Formula & Space group & Case & Functional & Remark & Result \\
\hline
Sr$_{2}$Ti$_{2}$As$_{2}$OF$_{2}$ & #139 & (100) face, 4.0 Å film & PBEsol+DMFT & - & electronic heat capacity coefficient γ 23.256 mJ/(mol K²) \\
LaY$_{2}$ScO & #123 & - & DFT-r2SCAN & - & energy above hull 82 meV/atom; cohesive energy 5.02 eV/atom; states at Fermi level 0.87 per eV per atom; unenhanced Sommerfeld coefficient 10.25 mJ/(mol K²); density 5.11 g/cm³ \\
ordered Mg$_{0.5}$Zn$_{0.5}$S & #156 & - & DFT-r2SCAN & - & isochoric heat capacity (50 K) 10.2 J/(mol K); isochoric heat capacity (100 K) 23.6 J/(mol K); isochoric heat capacity (200 K) 39.0 J/(mol K); isochoric heat capacity (298 K) 44.2 J/(mol K); isochoric heat capacity (600 K) 48.4 J/(mol K); isochoric heat capacity (1000 K) 49.4 J/(mol K) \\
Sr3Fe3SbSi2O14 & P321 & - & r²SCAN+U & - & vibrational entropy (50 K) 41 J/(mol K); vibrational entropy (100 K) 136 J/(mol K); vibrational entropy (200 K) 320 J/(mol K); vibrational entropy (298 K) 472 J/(mol K); vibrational entropy (600 K) 805 J/(mol K); vibrational entropy (1000 K) 1079 J/(mol K) \\
Ta$_{0.27}$Te$_{0.73}$O$_{x}$ glass & - & - & r²SCAN+rVV10 & a learned potential made the glass & vibrational entropy at 300 K 2.74 k_B per atom; zero-point energy 64.7 meV/atom \\
MoWTl$_{2}$O$_{8}$ & #65 & - & PBEsol+DMFT & - & electronic heat capacity coefficient γ 23.17 mJ/(mol K²) \\
Bi$_{2}$RuO$_{5}$ & #71 & - & PET-OMat, harmonic, at constant volume, on a structure that the potential relaxed and DFT didn't & - & harmonic heat capacity at 298 K by a learned potential 162.4 J/(mol K) \\
IrCu & #129 & - & DFT-r2SCAN & - & lowest optical phonon at the zone centre (negative if imaginary) 114.3 cm⁻¹; mean linear thermal expansion coefficient at 300 K 8.899 10⁻⁶/K; mean Grüneisen parameter at 300 K 1.994; heat capacity at constant pressure at 300 K 49.06 J/(mol K); entropy at 298.15 K 67.92 J/(mol K) \\
Mg$_{2}$FeGa$_{3}$ & #194 & (10$\bar{1}$0) face, 4.5 Å film & PBEsol+DMFT & - & electronic heat capacity coefficient γ 39.378 mJ/(mol K²) \\
Sc$_{4}$CoCu$_{2}$Ga & #166 & - & PBEsol+DMFT & - & electronic heat capacity coefficient γ 10.368 mJ/(mol K²) \\
TiW$_{7}$ & #229 & - & DFT-r2SCAN & - & isochoric heat capacity (50 K) 43.2 J/(mol K); isochoric heat capacity (100 K) 120.8 J/(mol K); isochoric heat capacity (200 K) 172.8 J/(mol K); isochoric heat capacity (298 K) 187.2 J/(mol K); isochoric heat capacity (600 K) 196.0 J/(mol K); isochoric heat capacity (1000 K) 198.4 J/(mol K) \\
BaIn5 & Cmmm & - & DFT-r2SCAN & - & energy above hull 149 meV/atom; cohesive energy 2.62 eV/atom; states at Fermi level 0.41 per eV per atom; unenhanced Sommerfeld coefficient 5.82 mJ/(mol K²); density 6.69 g/cm³ \\